First-principles data

Compound; Space group; Functional; Remark; Result
MoTcBr7; C2/m; r²SCAN+rVV10; -; "theoretical density 4.88 g/cm3; E_compound − E_competing phases 5 meV atom⁻¹; cohesive energy per atom 3.21 eV per atom"
Ta2AsTe2; R-3m; PBEsol; -; "theoretical density 9.70 g/cm3; E_compound − E_competing phases 185 meV atom⁻¹; density of states at the Fermi level 0.51 per eV per atom"
amorphous B2O3-P2O5-ZrO2-Li2O (molar ratio 43.2:17.8:30.5:8.5); -; r²SCAN+rVV10; a learned potential made the glass; "density (d) 2.928 g/cm3; Young modulus 68.163 GPa; mean cation coordination number 3.986; mean bond distance 1.686 Å; formation energy per atom (E_form) -2.729 eV per atom"
chromium tantalate; #10; r²SCAN+U; -; "theoretical density 7.16 g/cm3; E_compound − E_competing phases 77 meV atom⁻¹"